Calculated properties

crystal; space group; functional; remark; result
CuFeF6; P312, No. 149; r²SCAN; -; magnetic moment 3.00 μB/formula unit
Li2Rh3CuBi3; P6_3/mcm, No. 193; r2SCAN+rVV10; -; magnetic moment 0.00 μB per formula unit
Cu2CdHfS4; I-4, No. 82; r²SCAN; -; magnetic moment 0.00 μB/formula unit
Zn3In2O4; P-3m1, No. 164; r²SCAN; -; magnetic moment 0.00 μB per formula unit
gadolinium chromate(V); I4_1/amd, No. 141; r²SCAN; the magnetic order is undecided; magnetic moment 1.00 μB/formula unit
A15 Mo3Re; -; r²SCAN; -; net magnetisation per formula unit 0.00 μB
Fe2OBr4; P-1; r2SCAN+U+rVV10; -; net magnetic moment 0.00 μB/formula unit
Ti6PdGe; Pm-3, No. 200; r²SCAN; the magnetic order is undecided; total spin moment 0.52 μB per formula unit
phosphorus oxynitride; Pnma, No. 62; GGA-PBEsol; -; net magnetic moment 0.00 μB per formula unit
BaLaAgTe3; Cmcm, No. 63; r²SCAN; -; total magnetic moment 0.00 μB per formula unit
Mn2ZnP2; P4_2/nmc, No. 137; r²SCAN; -; magnetic moment per formula unit 0.00 μB
Ba4Sn11RuO16; P1; r²SCAN; -; magnetic moment 0.00 μB/formula unit
trimolybdenum phosphide; Pm-3n, No. 223; r²SCAN; -; net magnetisation per formula unit 0.00 μB
Os2B3; P63/mmc; r2SCAN+rVV10; -; net magnetisation per formula unit 0.00 μB
IrTaO5; Pmma, No. 51; r2SCAN+rVV10; -; total magnetic moment 0.00 μB per formula unit
Li7Lu8AgO16; Cm, No. 8; HSE; -; total magnetic moment per formula unit 0.00 μB
La6Sn2C; Fm-3m, No. 225; r²SCAN; -; magnetic moment per formula unit 0.00 μB
VSb3Se8; R-3m, No. 166; HSE06+D3(BJ); -; total magnetic moment 2.00 μB/formula unit
Au2TlP2; Cmcm, No. 63; r²SCAN; -; total magnetic moment per formula unit 0.00 μB
RbBa2VO5; I4/mcm; r²SCAN; -; total magnetic moment 0.00 μB per formula unit
Ag2NiAlF7; Imma, No. 74; PBE+U; -; magnetic moment 0.00 μB per formula unit
Sr2TiVO6; P4/mmm, No. 123; LDA; other calculations of this phase find no net moment; net magnetic moment 0.52 μB/formula unit
MgNiIr5CdB2; Cmmm, No. 65; HSE; the magnetic order is undecided; total spin moment 0.00 μB per formula unit
Nb4CH3S8; R3m, No. 160; vdW-DF3-opt2; -; magnetic moment per formula unit 0.00 μB
Mn3Al4Si3; Im-3m, No. 229; r²SCAN; -; net moment per formula unit 6.19 μB
Tl2PbBr4; I-42d, No. 122; r2SCAN+rVV10; -; magnetic moment 0.00 μB per formula unit
Pb2MnO4; P-42_1c, No. 114; BEEF-vdW; in its own antiferromagnetic order; net moment per formula unit 0.00 μB
MgAgAs-type ScAuSn; -; r2SCAN+rVV10; -; magnetic moment per formula unit 0.00 μB
CuTi4Se8; P-3m1, No. 164; r2SCAN+rVV10; -; magnetic moment 0.00 μB/formula unit
Nb2VMn3; P6_3/mmc, No. 194; r²SCAN; -; total spin moment 0.00 μB per formula unit
Y5Mg4Ga; P4/mmm, No. 123; r²SCAN; -; magnetic moment 0.88 μB per formula unit
lithium ferrite; P1, No. 1; r²SCAN; -; total magnetic moment 0.00 μB/formula unit